UHfO₄ [R3̄m]
functional: r2SCAN+U
formation energy from the elements: -3.69 eV per atom

TaMo2 [I4/mmm]
functional: r2SCAN
formation energy from the elements: -0.18 eV per atom

ordered SrGa₁.₅Al₀.₅ [P6̄m2]
functional: r2SCAN
formation energy from the elements: -0.53 eV per atom

Na₂PtCuH₆ [Fm3̄m]
functional: r2SCAN
formation energy from the elements: -0.27 eV per atom

HgZnSeTe [R3m]
functional: PBEsol
formation energy from the elements: -0.29 eV per atom

ordered Hf₀.₂₅Zr₀.₇₅N [P4/mmm]
functional: r2SCAN
formation energy from the elements: -1.92 eV per atom

K₂Be₅H₁₂ [P4̄]
functional: r2SCAN
formation energy from the elements: -0.15 eV per atom

Hf₃Pd₄ [R3̄]
functional: r2SCAN
formation energy from the elements: -0.73 eV per atom

Sr3MgTiN4 [Pnna]
functional: r2SCAN
formation energy from the elements: -1.19 eV per atom

ReO3-type molybdenum(VI) oxide [Pm3̄m], NM calculation
functional: r2SCAN+rVV10
formation energy from the elements: -1.97 eV per atom
expt.: MoO3 (orthorhombic MoO3 type, Pnma): formation enthalpy -180.3 kcal/mol, or -1.955 eV/atom (298 K)

Lu3InS6 [R3]
functional: r2SCAN
formation energy from the elements: -1.90 eV per atom

MoSi₃C₄ [P3m1]
functional: LDA
formation energy from the elements: 0.02 eV per atom

Ti₄Al₂CN [P3̄m1]
functional: PBEsol
formation energy from the elements: -1.03 eV per atom

ZnHfO₂F₂ [P2/c]
functional: r2SCAN+rVV10
formation energy from the elements: -3.18 eV per atom

Ta₃C₂N [P6₃/mmc]
functional: r2SCAN
formation energy from the elements: -0.81 eV per atom

TaWNb2 [F-43m]
functional: r2SCAN
formation energy from the elements: -0.04 eV per atom

BaSr₂S₃ [P6₃/mmc]
functional: r2SCAN+rVV10
formation energy from the elements: -2.45 eV per atom

calcium hydride fluoride [F4̄3m]
functional: r2SCAN+rVV10
formation energy from the elements: -2.46 eV per atom

BaHgSbP [P4/nmm]
functional: r2SCAN+rVV10
formation energy from the elements: -0.62 eV per atom

PtPdSi₂ [Pmc2₁]
functional: optB88-vdW
formation energy from the elements: -0.48 eV per atom

KCd2ScTe4 [P-3m1]
functional: r2SCAN
formation energy from the elements: -0.99 eV per atom

Ba₂PtAu₂ [P3̄m1]
functional: PBE
formation energy from the elements: -0.49 eV per atom

Fe₂TeCl₂ [I4̄m2]
functional: r2SCAN+U+rVV10
formation energy from the elements: -0.64 eV per atom

HgVCl₃ [P6₃/mmc]
functional: r2SCAN+U
formation energy from the elements: -1.09 eV per atom